First-principles data

* LiBeAs in P4/nmm, no. 129: r2SCAN with the gap of HSE06, with independent particles maximum principal index of refraction at λ = 1550 nm 2.98